At the r²SCAN+D3(BJ)-ATM level, TaAu2 (space group P21/m) shows a conventional cell volume (Z = 2) of 103.3 Å³. According to PBEsol, Sr3MoO6 (space group P21/c) has a cell volume (20 atoms) of 288.6 Å³ and a volume per atom of 14.43 Å³. According to PBEsol, Ra2LaSbO6 (space group R-3) has a volume of the conventional unit cell (hexagonal axes) of 492.1 Å³ and a number of formula units Z of 3. At the PBEsol level, α-magnesium sulphate shows a unit cell volume of 265.1 Å³ and a number of atoms in the cell of 24. At the r2SCAN level, Ni5Rh6 (space group P-1) shows a cell volume V of 137.9 Å³ and a number of atoms in the cell of 11. At the PBE level, Cs3CuF5 (space group P4/mbm) shows a cell volume (18 atoms) of 430.1 Å³. At the PET-OMat-S (machine-learned potential) level, MnFeB8 (space group P2/m) shows a unit cell volume of 71.99 Å³, a number of formula units Z of 1 and a volume per atom of 7.199 Å³. At the r2SCAN level, GaGe3C3N (space group Pm) shows a cell volume (8 atoms) of 94.72 Å³ and a volume per atom of 11.84 Å³.